{"compound": "B2 MgLa", "space_group": "Pm-3m", "method": "DFT (r2SCAN)", "cell volume V (2 atoms) [Å³]": 62.83}
{"compound": "CoPdAgIn", "space_group": "Pmmm", "method": "MACE-MPA-0 (machine-learned potential)", "unit cell volume [Å³]": 65.00, "number of atoms in the cell": 4}